We ran DFT-HSE06 on F on Te's site in Ga2TeS2 (I41md) and found that its (0/1+) charge transition level above the VBM is 1.44 eV, its (0/1+) charge transition level below the CBM is 1.57 eV, its (1-/0) charge transition level above the VBM is 1.59 eV and its (1-/0) charge transition level below the CBM is 1.43 eV. When CaCrO₅As (C2/c, #15) is calculated with r2SCAN+U, the largest spin magnetic moment in an atom-centered sphere is 2.29 μ_B and the energy of the lowest competing magnetic order relative to the lowest altermagnetic order is -1.9 meV per magnetic atom.